First-principles data

When Sr5ZrTi4O15 [R-3m] is calculated with r2SCAN, the electron mass m* in the basal (ab) plane is 0.78 m_0 and the me* along c is 0.81 m_0.

When NaCu4O(PO4)2Cl [P21/c] is calculated with r²SCAN+U, the principal EFG component Vzz at the Na site is -1.62 ×10²¹ V/m², the η of the EFG at Na is 0.24, the unsigned quadrupole coupling constant (QCC) of Na is 4.07 MHz, the maximum sodium nuclear quadrupole resonance (NQR) frequency is 2.06 MHz, the principal EFG component Vzz at the Cl site is -5.96 ×10²¹ V/m² and the η of the EFG at Cl is 0.25.

We ran r2SCAN on La5ZnSn2 [I4/mcm] (remark: metallic, and in good metals electrons carry most of the heat) and found that its bulk modulus divided by modulus of rigidity is 2.52, its longitudinal wave speed cL is 3.09 km s⁻¹, its shear wave velocity is 1.58 km s⁻¹, its Debye velocity is 1.77 km s⁻¹, its Debye temperature θD is 166 K and its minimum phonon thermal conductivity is 0.35 W m⁻¹ K⁻¹.

When F on the O site in NaBa3TaO6 [R-3c] is calculated with r²SCAN with HSE06 band edges (remark: further charges may be stable), the number of unpaired electrons in the +1 charge state is 0.00 and the number of unpaired electrons in the 0 charge state is 1.